{"compound": "LiHf3B8", "space_group": "P6/mmm", "method": "DFT-r2SCAN", "ρ [g/cc]": 8.87, "E_hull (compound itself excluded from the hull) [meV/atom]": 72, "cohesive energy of the solid [eV atom⁻¹]": 6.66, "density of states at the Fermi level [per eV per atom]": 0.13}
{"compound": "K3Tl(TeO3)2", "space_group": "P-3", "method": "DFT-r2SCAN", "ρ [g/cc]": 4.55, "E_hull (compound itself excluded from the hull) [meV/atom]": 24, "cohesive energy of the solid [eV atom⁻¹]": 3.64}
{"compound": "CsGe2Ta8Te8", "space_group": "P422", "method": "r2SCAN+rVV10", "ρ [g/cc]": 8.68, "E_hull (compound itself excluded from the hull) [meV/atom]": 6, "cohesive energy of the solid [eV atom⁻¹]": 5.54, "density of states at the Fermi level [per eV per atom]": 0.14}
{"compound": "magnesium thioaluminate (MgAl2S4)", "space_group": "P-3m1", "method": "r2SCAN+rVV10", "ρ [g/cc]": 2.39, "E_hull (compound itself excluded from the hull) [meV/atom]": 36, "cohesive energy of the solid [eV atom⁻¹]": 4.46}
{"compound": "HfNbSe2Te2", "space_group": "P-3m1", "method": "r2SCAN+D3(BJ)", "ρ [g/cc]": 7.329, "nearest-neighbor distance averaged over all atoms [Å]": 2.741, "cell length a [Å]": 3.714, "unit-cell edge length c [Å]": 12.98, "mean Nb-site bond distance (CN = 6) [Å]": 2.644}
{"compound": "Sc3P2", "space_group": "Pnma", "method": "r2SCAN+rVV10", "ρ [g/cc]": 3.48, "E_hull (compound itself excluded from the hull) [meV/atom]": -22, "cohesive energy of the solid [eV atom⁻¹]": 5.39, "density of states at the Fermi level [per eV per atom]": 0.51}
{"compound": "YHfN2", "space_group": "R-3m", "method": "DFT-r2SCAN", "ρ [g/cc]": 9.53, "E_hull (compound itself excluded from the hull) [meV/atom]": -16, "cohesive energy of the solid [eV atom⁻¹]": 7.02, "density of states at the Fermi level [per eV per atom]": 0.21}
{"compound": "ordered Na0.5Li0.5O", "space_group": "Cmcm", "method": "DFT-PBEsol", "ρ [g/cc]": 2.316, "nearest-neighbor distance averaged over all atoms [Å]": 1.843, "avg. distance from Li to its 6 NNs [Å]": 2.259, "avg. distance from Na to its 6 NNs [Å]": 2.305}
{"compound": "TiIrP", "space_group": "P6_3mc", "method": "DFT-r2SCAN", "ρ [g/cc]": 10.20, "E_hull (compound itself excluded from the hull) [meV/atom]": 210, "cohesive energy of the solid [eV atom⁻¹]": 5.98}
{"compound": "Zn2InSe4", "space_group": "I-4", "method": "r2SCAN+rVV10", "ρ [g/cc]": 5.38, "E_hull (compound itself excluded from the hull) [meV/atom]": 138, "cohesive energy of the solid [eV atom⁻¹]": 2.99, "density of states at the Fermi level [per eV per atom]": 0.60}
{"compound": "amorphous Ti49Hf31Sr13Ta7 oxide", "method": "r2SCAN+rVV10", "remark": "a learned potential made the glass", "mass density [g/cc]": 6.026, "Young's modulus E [GPa]": 106, "average number of nearest neighbors per cation": 6.05, "average distance between bonded atoms [Å]": 2.108, "formation energy per atom [eV atom⁻¹]": -3.44}
{"compound": "lead molybdenum oxide (PbMoO4)", "space_group": "P2_1/c", "method": "DFT-r2SCAN", "ρ [g/cc]": 6.67, "cohesive energy of the solid [eV atom⁻¹]": 5.24, "expt.": "PbMoO4 (tetragonal, I41/a): density = 6.9 g/cm³ (single crystal, 293 K)"}
{"compound": "Dy3Co11B4", "space_group": "P6/mmm", "method": "DFT-r2SCAN", "ρ [g/cc]": 9.28}
{"compound": "VMoO5F", "space_group": "P2_1", "method": "r2SCAN+U", "ρ [g/cc]": 3.99, "E_hull (compound itself excluded from the hull) [meV/atom]": 34}
{"compound": "NbFe2Rh3", "space_group": "P-62m", "method": "DFT-r2SCAN", "ρ [g/cc]": 10.22, "E_hull (compound itself excluded from the hull) [meV/atom]": 207, "cohesive energy of the solid [eV atom⁻¹]": 5.53, "density of states at the Fermi level [per eV per atom]": 0.72}
{"compound": "NaBa3Ge5", "space_group": "Fdd2", "method": "DFT-HSE06", "ρ [g/cc]": 5.11, "E_hull (compound itself excluded from the hull) [meV/atom]": 82}